H3NaO6Se2 (P21/c) by r²SCAN => computed band gap 4.75 eV; vs experimental value: optical gap = 4.9 eV (single crystal, 298 K, approximate value, optical absorption edge)
K3EuV2O8 (P21/m) by HSE => computed band gap 3.22 eV
Ga6LaRu (P4/mmm) by r²SCAN => computed band gap 0.00 eV
CoNi6Ta2 (C2/m) by r²SCAN => computed band gap 0.00 eV
LuNbO6Sr2 (C2/m) by HSEsol => computed band gap 4.73 eV
CrF4Ge (C2/c), at p = 3 GPa by HSE => computed band gap 3.04 eV
AsClO (C2) by r2SCAN+rVV10 => computed band gap 3.63 eV
Al10O16Zn (R3m) by HSE => computed band gap 6.41 eV
CsYSnBr6 (P312) by HSE => computed band gap 4.17 eV
Ag2Cs2Se4Zr (C222) by HSE => computed band gap 2.73 eV
Cr5Nb6Ni (Immm) by HSE => computed band gap 0.00 eV
O3RaSn (Pm-3m) by HSE => computed band gap 2.04 eV
AlO4P (Cmmm) by DD-RSH-CAM => computed band gap 7.23 eV; vs experimental value: AlO4P (phase not stated): optical gap = 8.1 eV
Ca2Fe2O5 (Pbam) by HSE => computed band gap 3.61 eV
AuBaLaTe3 (Cmcm) by HSE => computed band gap 1.43 eV
Ba2CoGe (R3m) by GGA-PBEsol => computed band gap 0.00 eV
Ca2Al3O6F (P-1) by HSE => computed band gap 6.35 eV
Ba3N3Ru (P63/m), (0001) face, 5.5 Å thick by DFT-LDA => computed band gap 0.00 eV
BaTa2O3(AsO4)2 (R-3m) by HSE => computed band gap 4.42 eV
Fe2TiZn (P4/mmm), lattice fixed to that of TiFe2Cd by WC (remark: doubtful) => computed band gap 0.00 eV
IrLa6O12 (R-3) by HSE => computed band gap 2.26 eV
Cs2CaH2F2 (I4/mmm), at 2 GPa by PBE0+SOC => computed band gap 5.30 eV
CGa2LaRu2 (P4/mmm) by r²SCAN => computed band gap 0.00 eV
La6Mg2CoIr (I4/m) by r²SCAN => computed band gap 0.00 eV
Cd4Hf3O12Sn (P-1), uniaxial [001] strain of -3% by r²SCAN => computed band gap 2.82 eV
AgCu2GaS4 (Pmn21), lattice fixed to that of AgCd2GaS4 by HSE => computed band gap 0.00 eV
Tl2O3 (Ia-3) by LAK => computed band gap 0.00 eV; vs experimental value: band gap = 1.4 eV (degenerate n-type)
BaO9Ra2Ru2Sr (P63/mmc) by HSE => computed band gap 2.77 eV
Mn2O5Pr (Pbam) by r2SCAN+U (remark: 4f levels left out) => computed band gap 1.84 eV
BaRb2Sb2Sr (P-4m2) by GGA-PBEsol => computed band gap 0.85 eV
BaGaGePtSn (Amm2), superlattice with 2/2 periodicity by HSE => computed band gap 0.00 eV
CaCl4Sn (C2/m) by OFR2 => computed band gap 2.97 eV